LuBi$_2$O$_4$Cl (P4/mmm) / r2SCAN shifted to the HSE06 gap / calculated excess of the optical onset over the energy gap: 0.44 eV / absorption threshold for vertical transitions at α = 10 μm⁻¹: 4.65 eV / direct-transition absorption coefficient α(589 nm): 0.00 per μm / photovoltaic efficiency limit of a 0.5 μm film from direct optical transitions: 4.6 %
Zr in place of Co at the interface of CoSi2(001) on Si(001), sevenfold, 1.69×10¹⁴ per cm² / r2SCAN meta-GGA (remark: another sort of site lies lower; a lone dopant may differ; an idealized interface; this method failed its lab check) / electron Schottky barrier height: 0.21 eV / p-type Schottky barrier height: 0.56 eV
MgCu2-type TbAl$_2$, (100)-oriented surface, half a plane of Al termination above Tb / r2SCAN meta-GGA / change in distance of the outermost Al atoms from the slab midplane on relaxation: -0.14 Å
NaCl-type SnSe, electron transport / HSE06 with spin–orbit coupling / 900 K Seebeck coefficient when doped to 1e+18 carriers per cubic centimeter: -18 uV/K / 900 K Seebeck coefficient when doped to 1e+19 carriers per cubic centimeter: -50 uV/K / 900 K Seebeck coefficient when doped to 1e+20 carriers per cubic centimeter: -162 uV/K / 900 K Seebeck coefficient when doped to 1e+21 carriers per cubic centimeter: -80 uV/K
SrBiPO6 (P312) / TASK / calculated bandgap energy: 2.38 eV
SrNi$_3$Ge$_2$ (C2/m) / r2SCAN meta-GGA / enthalpy of formation: -0.41 eV atom⁻¹
P$_2$Se (P2$_1$/m) / r2SCAN with spin–orbit coupling / valence-band spin splitting: 0.00 meV / α (VB spin splitting): 0.00 eV Å / spin splitting Δ$_{CB}$: 0.00 meV / spin-splitting coefficient α for conduction electrons: 0.00 eV Å
ordered GaSe$_{0.75}$S$_{0.25}$ (P6$_3$mc) / SevenNet-0+D3(BJ) (machine-learned potential) / lowest optical phonon frequency at Γ (imaginary shown as negative): 10.86 cm-1
MgRh$_2$Al (P4/mmm) / PET-OMAD-S (machine-learned potential) / Voigt–Reuss–Hill shear modulus: 91.45 GPa / E$_{Hill}$: 230.8 GPa / elastic stiffness coefficient c$_{11}$: 287.4 GPa / elastic stiffness coefficient c$_{12}$: 90.69 GPa / elastic stiffness coefficient c$_{13}$: 105.8 GPa / elastic stiffness coefficient c$_{33}$: 273.8 GPa
BaAu$_2$SnS$_4$ (C222$_1$), (001)-oriented surface, half a plane of Ba termination above S, from the bulk band edges / r2SCAN+rVV10 / valence band maximum below the vacuum level: 3.94 eV
CrGeV2O6 (R3) / r2SCAN+rVV10 (remark: the magnetic order is undecided) / maximum atomic magnetic moment μ$_{max}$: 2.36 μB / saturation magnetic polarisation J$_s$: 0.00 T
TiRhZnIn (F-43m) / r2SCAN meta-GGA / Drude plasma frequency: 1.28 eV / √⟨v_F²⟩: 1.73 ×10⁵ m/s / product of electrical resistivity ρ and carrier mean free path λ: 57.2 ×10⁻¹⁶ Ω m²
PmF$_3$ (I4/mmm) / HSE06 hybrid DFT (remark: 4f levels left out) / calculated bandgap energy: 7.22 eV
Nb$_3$Ir$_2$Pt (P4/mmm) / r2SCAN meta-GGA / Nb 4d partial density of states at the Fermi level per eV per Nb atom: 1.01 / Ir 5d partial density of states at the Fermi level per eV per Ir atom: 0.44 / Pt 5d partial density of states at the Fermi level per eV per Pt atom: 0.26
Zr$_3$PdPt$_2$Zn$_3$In$_3$ (Imm2), at 5 GPa / r2SCAN meta-GGA / D(E) averaged from about 0.4 eV below to about 0.4 eV above E$_F$: 0.341 states/eV per atom
Ba$_2$PtInO$_6$ (Fm-3m), neutral boron interstitial defect, 30-atom cell / r2SCAN meta-GGA / D(E) averaged from about 0.4 eV below to about 0.4 eV above E$_F$: 0.039 states/eV per atom
TlMgTeI (P3m1) / r2SCAN shifted to the HSE06 gap with spin–orbit coupling / zero-frequency electronic refractive index: 2.47 / electronic contribution to the dielectric constant: 6.10 / real refractive index (589 nm): 2.74 / Δn (long-wavelength limit): 0.102 / birefringence (λ = 589 nm): 0.129 / absorption threshold for vertical transitions at α = 1 μm⁻¹: 2.67 eV
Ba$_3$GeO (Pbcm) / r2SCAN+rVV10 / ρ: 5.46 g/cm3 / decomposition energy ΔE$_d$ (compound minus competing phases): -32 meV per atom / cohesive energy (E$_{coh}$): 4.28 eV atom⁻¹
ordered Cd$_{0.75}$Zn$_{0.25}$O (P-43m), electron transport / r2SCAN with spin–orbit coupling (remark: The undoped crystal's own electrons and holes change the coefficient by 10 μV/K or more up to 10¹⁸ per cm³ at 600 K and up to 10¹⁹ at 900 K, and the second set's often at heavier doping and lower temperature too. Those values hang on the gap, and on giving electrons and holes the same relaxation time. r2SCAN usually makes a gap too narrow. HSE06 gives these bands a gap of 1.21 eV) / 600 K Seebeck coefficient when doped to 1e+18 carriers per cubic centimeter: -128 uV/K / 600 K Seebeck coefficient when doped to 1e+19 carriers per cubic centimeter: -112 uV/K
ZrVO4 (C2/m), (110) surface, ending in O over O and V, from the bulk band edges / HSE06 hybrid DFT / conduction band minimum below the vacuum level: 3.72 eV
Ba$_2$CaIn$_2$As$_4$ (C2/m), electron transport / r2SCAN with spin–orbit coupling (remark: The undoped crystal's own electrons and holes change the coefficient by 10 μV/K or more up to 10¹⁸ per cm³ at 600 K and up to 10¹⁹ at 900 K, and the second set's often at heavier doping and lower temperature too. Those values hang on the gap, and on giving electrons and holes the same relaxation time. r2SCAN usually makes a gap too narrow. HSE06 gives these bands a gap of 0.76 eV) / peak thermoelectric power factor per relaxation time at 300 K: 6.9 ×10¹⁰ W/(m K² s) / peak thermoelectric power factor per relaxation time at 600 K: 19 ×10¹⁰ W/(m K² s) / peak thermoelectric power factor per relaxation time at 900 K: 30 ×10¹⁰ W/(m K² s)
La$_2$SnSb$_4$ (P-4m2) / r2SCAN+rVV10 / lightness (L*): 72 / redness (a*): 0.00 / CIELAB yellow-blue coordinate b*: -5 / C* (CIELAB color): 5
AgAlGeSe4 (I-4), holes / r2SCAN with spin–orbit coupling / 600 K Seebeck coefficient when doped to 1e+18 carriers per cubic centimeter: 774 uV/K / 600 K Seebeck coefficient when doped to 1e+19 carriers per cubic centimeter: 576 uV/K / 600 K Seebeck coefficient when doped to 1e+20 carriers per cubic centimeter: 378 uV/K / 600 K Seebeck coefficient when doped to 1e+21 carriers per cubic centimeter: 182 uV/K
Ca2Pt3CuSi4 (P-4m2) / r2SCAN meta-GGA / temperature coefficient of resistivity at 300 K: 0.36 % per K / resistivity ρ at T = 77 K: 5.1 μΩ cm / 8 nm wire resistivity at 300 K along the best of three axes: 32 μΩ cm / current-weighted electron mean free path at 300 K: 5.3 nm / transport relaxation time τ$_{tr}$ (Drude model, 300 K): 7.2 fs / electronic heat conductivity λ$_e$ at 300 K by the Wiedemann–Franz–Lorenz law: 26 W/mK